Calculated properties

Crystal	Space group	Functional	Result
FeAlGe	P4/nmm, No. 129	r²SCAN+rVV10	conventional cell volume (Z = 2) 83.92 Å³
InGa<sub>3</sub>Al<sub>3</sub>N<sub>7</sub>	R3m, No. 160	r2SCAN	conventional cell volume (hexagonal axes) 484.3 Å³; number of formula units Z 3
Zr<sub>6</sub>GaBi<sub>2</sub>	P-62m, No. 189	MS1	conventional cell volume (9 atoms) 203.7 Å³
Ca<sub>4</sub>SnSiO<sub>8</sub>	Cmmm, No. 65	rigid-ion Morse (force field)	conventional cell volume 342.2 Å³; number of atoms in the cell 28; volume per atom 12.22 Å³
K2RuO2Cl4	I4/mmm	LDA	conventional cell volume 371.3 Å³; number of formula units Z 2
Bi2Te2S	Pnma	r²SCAN+rVV10	conventional cell volume 623.4 Å³; number of atoms in the cell 20
FeScRu<sub>2</sub>O<sub>8</sub>	P2/c, No. 13	r²SCAN+U	conventional cell volume (Z = 2) 257.8 Å³; volume per atom 10.74 Å³
Au6TeSe6	R-3m	HSE06	conventional cell volume (hexagonal axes) 924.2 Å³; number of atoms in the cell 39
Cs<sub>3</sub>AuC<sub>4</sub>N<sub>4</sub>	R3c, No. 161	HISS+SOC	conventional cell volume (hexagonal axes) 1878 Å³; number of formula units Z 6
BaWO3	Pm-3m	MACE-MPA-0 (machine-learned potential)	conventional cell volume 72.23 Å³; number of formula units Z 1
TiPt<sub>2</sub>S<sub>3</sub>Se<sub>3</sub>	P3m1, No. 156	rev-vdW-DF2	conventional cell volume (9 atoms) 179.7 Å³
Mg<sub>4</sub>CdZnAs<sub>4</sub>	Pm, No. 6	MACE-MPA-0 (machine-learned potential)	conventional cell volume (10 atoms) 218.2 Å³